First-principles data

Within hybrid DFT (HSE06), a Ba-for-Ti substitution (Ba_Ti) in anatase TiO2 (space group I4_1/amd, #141) is found to have a transition level above valence band (+4/+3) of 0.96 eV, a transition level below conduction band (+4/+3) of 2.71 eV, a transition level above valence band (+3/+2) of 1.35 eV, a transition level below conduction band (+3/+2) of 2.32 eV, a transition level above valence band (+2/0) of 1.48 eV and a transition level below conduction band (+2/0) of 2.19 eV.